Simulation summary

Within HSE, tetragonal AsCl$_{6}$NaRb$_{2}$ (space group I4/m, no. 87) is found to have a computed E$_{g}$ (direct) of 4.25 eV and a computed fundamental gap including spin–orbit effects of 4.04 eV.
tetragonal H$_{4}$LuY (space group P4/nmm, no. 129) (superlattice with 2/2 periodicity) was studied in WC, where its formation enthalpy equals -0.76 eV per atom.
Within r²SCAN, Ca3Cu8Ga (space group R3m) is found to have a n(Cu 3d) per atom summed over filled states of 9.8, an occupied Cu 3d band center relative to the Fermi level of -3.16 eV, a n(Ga 4s) per atom summed over filled states of 1.6, an occupied Ga 4s band center relative to the Fermi level of -5.98 eV, a n(Ga 4p) per atom summed over filled states of 3.0 and an occupied Ga 4p band center relative to the Fermi level of -2.48 eV.
Within r2SCAN+rVV10 shifted to the HSE06 gap, GaBr (space group C2/m) is found to have a long-wavelength index of refraction of 2.53, an optical permittivity ε$_{opt}$ of 6.40, a refractive index at 589 nm of 2.27, a birefringence in the long-wavelength limit of 1.111, a double refraction for 589 nm light of 0.647 and a direct optical absorption onset E$_{onset}$ at 1 μm⁻¹ of 1.46 eV.